Sr2AgMg in P21/m was studied in DFT-r2SCAN, where its mean distance from the Mg site to its 2 nearest neighbours equals 2.824 Å.